First-principles data

We ran DFT-HSE06 on Zr10O14N2Se3 (space group I-4m2) and found that its calculated bandgap is 0.39 eV.
We ran DFT-r2SCAN on Hf3Ti2NbN6 (space group Cm) and found that its elastic shear modulus is 158 GPa and its Young's modulus E is 397 GPa.